DFT results

Compound  Space group  Case  Theory  Remark  Result
monoclinic AsBa2BiZn  P21/m, #11  -  HSE06 + spin-orbit coupling  -  undoped conductivity over relaxation time (300 K) 3.3e-05 ×10¹⁸ per Ω m s; undoped conductivity over relaxation time (600 K) 0.026 ×10¹⁸ per Ω m s; undoped conductivity over relaxation time (900 K) 0.30 ×10¹⁸ per Ω m s
tetragonal Co4Mn3Si(114)  I4/mmm, #139  Co4Mn3Si termination above Co4Mn3Si  r²SCAN  -  moment within spheres of topmost atoms (Co) 1.61 μB; moment within spheres of topmost atoms (Mn) 3.59 μB
orthorhombic CoGeTa  Pnma, #62  -  HSE06 + spin-orbit coupling  -  undoped carriers of each sign (300 K) 6.6e+20 per cm³; undoped carriers of each sign (600 K) 7.8e+20 per cm³; undoped carriers of each sign (900 K) 9.6e+20 per cm³
monoclinic Ac2O6PuRb3  C2/m, #12  -  r²SCAN  -  magnetic moment 0.00 μB per atom
Ca4CoSn8  Pmm2  -  r²SCAN  -  mean Bader charge (Ca) 1.34 e; mean Bader charge (Co) -0.64 e; mean Bader charge (Sn) -0.59 e
amorphous Ga9Sb12Te79  -  -  a learned potential  -  density 5.801 g/cm³; number density 28.707 atoms/nm³; mean coordination 2.806
MgMn5O8  I-4m2  -  r2SCAN+rVV10  -  shear modulus 53 GPa; Young's modulus 141 GPa
1T-VSe2  P-3m1  neutral Se vacancy, Se-rich  r2SCAN+rVV10  -  unrelaxed formation energy 2.26 eV; change of net moment 1.3 μB
monoclinic Au3La2Pd2  C2/m, #12  -  r²SCAN  -  lattice constant a 10.07 Å; lattice constant b 4.399 Å; lattice constant c 7.280 Å; density 11.83 g/cm³; mean distance to the nearest neighbour 2.866 Å; β of the conventional cell 109.7 °
orthorhombic AuLa6Pd2  Immm, #71  -  r²SCAN  -  mean Bader charge (La) 0.89 e; mean Bader charge (Pd) -1.63 e; mean Bader charge (Au) -2.08 e
Bi2MnScO6  C2/c  -  HSE  -  theoretical least direct gap 3.36 eV; theoretical band gap with spin-orbit coupling 3.30 eV
BiGaV2O8  P-3m1  -  r²SCAN  -  hole mass (in the ab plane) 7.9 m_e; hole mass (along c) 0.74 m_e
K2NiMnS4  Fddd  -  r²SCAN  -  magnetic moment 0.00 μB per atom
monoclinic Al2Eu3Ge4  C2/m, #12  -  r²SCAN  -  bulk modulus 56 GPa
tetragonal CuF6NiTl2  P4/mmm, #123  -  r2SCAN+U  -  electron mass (in the ab plane) 3.3 m_e; electron mass (along c) 19 m_e
Tl3WO3F3  R3  at 8 GPa  GGA-PBEsol  -  volume 15.6 Å³ per atom
monoclinic C2CuN7Sr6  P21/c, #14  -  r²SCAN  -  gap slope with pressure -6.9 meV/GPa; theoretical gap slope with log volume 0.43 eV; theoretical least direct gap slope with log volume 0.43 eV; hydrostatic bulk modulus 62.7 GPa
triclinic BiCo2Cu2In2Sb  P1, #1  ordering with P1 symmetry, 67% of pairs unlike  HSE  -  density of states within about 0.4 eV of the Fermi level 0.360 states/eV per atom
CdxMn1−xSe (x = 0.25)  P63mc, #186  random substitutional alloy  r2SCAN+rVV10  -  formation energy -0.85 eV per atom
CsCl-type LaMg  -  neutral La vacancy defect (Vac_La), lanthanum-rich environment  r²SCAN  -  formation energy 2.04 eV
tetragonal Cl5F4Pu4  I4/m, #87  -  r²SCAN  -  states at Fermi level with spin-orbit coupling 0.90 per eV per atom
tetragonal Al2PtSiSr  I4mm, #107  -  HISS  -  density of states within about 0.2 eV of the Fermi level 0.271 states/eV per atom
triclinic As2P2SiSnZn2  P1, #1  -  HSE  -  density 4.583 g/cm³; mean distance to the nearest neighbour 2.354 Å; lattice constant a 5.643 Å; lattice constant b 5.645 Å; lattice constant c 6.831 Å; mean distance from As to its 4 nearest neighbours 2.480 Å
alpha-quartz SiO2  P3221  Mg on Si's site next to interstitial K  PBE0  the host may rearrange around Mg_Si–K_i(-3); Mg_Si–K_i(-3) may not be converged; at or just beyond a band edge in HSE06  transition level above valence band (-1/-3) 8.27 eV; transition level below conduction band (-1/-3) 0.28 eV